Calculated properties

When CaLaPt2Si4 [Amm2] is calculated with HSE12, the volume of the unit cell is 304.3 Å³, the number of atoms in the cell is 16 and the volume per atom is 19.02 Å³.
We ran HSE06+D3 on In4Se3S [Pm] and found that its volume of the unit cell is 234.2 Å³ and its number of formula units Z is 1.
We ran PET-OMat-S+D3(BJ) (machine-learned potential) on Ti3InN [No. 221] and found that its volume of the unit cell is 71.36 Å³ and its number of atoms in the cell is 5.
We ran rVV10 on C22H4F8O2 [P-1] and found that its volume of the unit cell is 378.5 Å³ and its number of formula units Z is 1.
When rock-salt LaP [No. 225] is calculated with r2SCAN+rVV10, the volume of the unit cell (8 atoms) is 221.4 Å³ and the volume per atom is 27.68 Å³.
When InBi3Se2Te4 [No. 44] is calculated with PET-OMat-S (machine-learned potential), the volume of the unit cell (20 atoms) is 658.3 Å³.
We ran HSE06 on MgTi2O4 [No. 63] and found that its volume of the unit cell is 271.7 Å³, its number of atoms in the cell is 28 and its volume per atom is 9.705 Å³.
When Pt5Au [No. 12] is calculated with r2SCAN, the volume of the unit cell (12 atoms) is 187.6 Å³ and the volume per atom is 15.63 Å³.
We ran r2SCAN+U on NaNp2F8 [No. 2] and found that its volume of the unit cell (11 atoms) is 155.4 Å³ and its volume per atom is 14.13 Å³.
When MnCoIr [Imma] is calculated with PBEsol (remark: not the ground state), the volume of the unit cell (12 atoms) is 161.2 Å³ and the volume per atom is 13.44 Å³.
When BaAs2 [Pc] is calculated with r2SCAN+rVV10, the volume of the unit cell (18 atoms) is 529.7 Å³.
We ran r2SCAN+rVV10 on ZnAlSbTe [No. 25] and found that its volume of the unit cell (Z = 1) is 114.8 Å³ and its volume per atom is 28.71 Å³.
We ran r2SCAN+D3(BJ) on CsLiSnBr5Cl [No. 1] and found that its volume of the unit cell is 323.5 Å³ and its number of atoms in the cell is 9.
We ran PBEsol on Mo5As4 [No. 87] and found that its volume of the unit cell is 297.4 Å³ and its number of atoms in the cell is 18.
We ran r2SCAN on Nb2Mo4IrPt [No. 6] and found that its volume of the unit cell (8 atoms) is 128.0 Å³ and its volume per atom is 15.99 Å³.
When Y2Pd2In [No. 65] is calculated with r2SCAN, the volume of the unit cell is 225.3 Å³ and the number of formula units Z is 2.
When AlGaIn6N6As2 [Cm] is calculated with r2SCAN+rVV10, the volume of the unit cell is 534.7 Å³ and the number of formula units Z is 2.
We ran PBEsol on MgHg2 [No. 139] and found that its volume of the unit cell (6 atoms) is 126.7 Å³ and its volume per atom is 21.11 Å³.
We ran PBEsol on CsCdP [P63/mmc] and found that its volume of the unit cell is 189.2 Å³ and its number of atoms in the cell is 6.
We ran r2SCAN+rVV10 on KAg3TiTe4 [No. 215] and found that its volume of the unit cell is 302.9 Å³, its number of atoms in the cell is 9 and its volume per atom is 33.66 Å³.
We ran SevenNet-0+D3(BJ) (machine-learned potential) on PrBiSe2Cl2 [No. 99] and found that its volume of the unit cell is 149.9 Å³ and its number of atoms in the cell is 6.
When Gd2PtAs2 [No. 194] is calculated with r2SCAN, the volume of the unit cell is 454.2 Å³, the number of formula units Z is 4 and the volume per atom is 22.71 Å³.
We ran PET-MAD-S 1.6 (machine-learned potential) on B2 CoAl and found that its volume of the unit cell is 22.44 Å³ and its number of formula units Z is 1.
When Fe3Pd5 [P4/mmm] is calculated with PBEsol, the volume of the unit cell (Z = 1) is 108.6 Å³.
We ran PET-MAD-S 1.6 (machine-learned potential) on Cs3AlF6 [No. 139] and found that its volume of the unit cell (20 atoms) is 400.1 Å³.
We ran HSEsol on Hf3Co6Al2In [No. 71] (remark: doubtful) and found that its volume of the unit cell is 350.8 Å³ and its number of atoms in the cell is 24.
When YLuTa2O8 [No. 82] is calculated with MACE-MPA-0 (machine-learned potential), the volume of the unit cell is 298.8 Å³ and the number of atoms in the cell is 24.
We ran r2SCAN+rVV10 on Hg4TeSe2S [No. 121] and found that its volume of the unit cell is 470.9 Å³ and its number of formula units Z is 2.
We ran MACE-MPA-0 (machine-learned potential) on Y3PdZn2 [No. 123] and found that its volume of the unit cell (Z = 1) is 135.1 Å³.
We ran optB88-vdW on SnGe2As3 [No. 8] and found that its volume of the unit cell is 632.3 Å³ and its number of formula units Z is 4.
When Ba2Cu6As3 [C2/m] is calculated with r2SCAN, the volume of the unit cell (22 atoms) is 452.8 Å³ and the volume per atom is 20.58 Å³.
When WV5N6 [No. 12] is calculated with PBE, the volume of the unit cell (24 atoms) is 215.5 Å³.